First-principles data

Within r2SCAN+rVV10, K3AsSe3 (space group P213) is found to have a vibrational entropy (50 K) of 54.6 J/(mol K), a vibrational entropy (100 K) of 130.9 J/(mol K), a vibrational entropy (200 K) of 235.9 J/(mol K), a vibrational entropy (298 K) of 301.7 J/(mol K), a vibrational entropy (600 K) of 421.4 J/(mol K) and a vibrational entropy (1000 K) of 510.3 J/(mol K).
tetragonal Zn2OSe (space group I-42d, No. 122) was studied in DFT-r2SCAN, where its vibrational entropy (50 K) equals 12.0 J/(mol K), its vibrational entropy (100 K) equals 37.6 J/(mol K), its vibrational entropy (200 K) equals 83.2 J/(mol K), its vibrational entropy (298 K) equals 116.8 J/(mol K), its vibrational entropy (600 K) equals 182.0 J/(mol K) and its vibrational entropy (1000 K) equals 232.0 J/(mol K).
Within DFT-r2SCAN, tetragonal Ba2Pd4Ge3Sb (space group P-4m2, No. 115) is found to have an energy above hull of 55 meV/atom, a cohesive energy of 4.17 eV/atom, a states at Fermi level of 0.52 per eV per atom, an unenhanced Sommerfeld coefficient of 12.3 mJ/(mol K²), a density of 7.86 g/cm³ and a formation energy with spin-orbit coupling of -0.705 eV/atom.
rhombohedral Rb7N12Cl (space group R-3, No. 148) was studied in DFT-r2SCAN, where its cohesive energy equals 3.56 eV/atom, its states at Fermi level equals 0.32 per eV per atom, its unenhanced Sommerfeld coefficient equals 15.2 mJ/(mol K²) and its density equals 3.23 g/cm³.
tetragonal Y2Ni4GeSb3 (space group P-4m2, No. 115) was studied in DFT-r2SCAN, where its energy above hull equals 63 meV/atom, its cohesive energy equals 4.48 eV/atom, its states at Fermi level equals 0.45 per eV per atom, its unenhanced Sommerfeld coefficient equals 10.7 mJ/(mol K²), its density equals 7.74 g/cm³ and its formation energy with spin-orbit coupling equals -0.643 eV/atom.
Hf3NbC4 (space group R-3m) was studied in DFT-r2SCAN, where its energy above hull equals 5 meV/atom, its cohesive energy equals 7.98 eV/atom, its states at Fermi level equals 0.23 per eV per atom, its unenhanced Sommerfeld coefficient equals 4.32 mJ/(mol K²), its density equals 11.56 g/cm³ and its formation energy with spin-orbit coupling equals -0.986 eV/atom.
Within DFT-r2SCAN, hexagonal La12Cr5C15 (space group P-62m, No. 189) is found to have an energy above hull of 0.0 meV/atom, a cohesive energy of 5.86 eV/atom, a states at Fermi level of 0.19 per eV per atom, an unenhanced Sommerfeld coefficient of 14.4 mJ/(mol K²) and a density of 6.14 g/cm³.
Within DFT-r2SCAN, Cu4AuSi (space group Imma) is found to have an energy above hull of 86 meV/atom, a cohesive energy of 3.93 eV/atom, a states at Fermi level of 0.30 per eV per atom, an unenhanced Sommerfeld coefficient of 4.20 mJ/(mol K²), a density of 10.36 g/cm³ and a formation energy with spin-orbit coupling of 0.009 eV/atom.
The (10-10) face of hexagonal TaFeB (space group P-62m, No. 189) (5.1 Å thick layer) was studied in PBEsol+DMFT, where its electronic heat capacity coefficient γ equals 15.804 mJ/(mol K²).
Within DFT-r2SCAN, hexagonal NbIrIn (space group P-62m, No. 189) is found to have an energy above hull of 61 meV/atom, a cohesive energy of 5.68 eV/atom, a states at Fermi level of 0.40 per eV per atom, an unenhanced Sommerfeld coefficient of 2.85 mJ/(mol K²), a density of 12.86 g/cm³ and a formation energy with spin-orbit coupling of -0.360 eV/atom.
Within DFT-r2SCAN, orthorhombic Au5Ga (space group Cmmm, No. 65) is found to have an energy above hull of 49 meV/atom, a cohesive energy of 3.35 eV/atom, a states at Fermi level of 0.28 per eV per atom, an unenhanced Sommerfeld coefficient of 3.96 mJ/(mol K²), a density of 16.91 g/cm³ and a formation energy with spin-orbit coupling of -0.032 eV/atom.
orthorhombic FrZnSbTe3 (space group Cmcm, No. 63) was studied in r2SCAN+rVV10, where its energy above hull equals 0.0 meV/atom, its states at Fermi level equals 0.02 per eV per atom, its unenhanced Sommerfeld coefficient equals 0.30 mJ/(mol K²), its density equals 6.09 g/cm³ and its formation energy with spin-orbit coupling equals -0.595 eV/atom.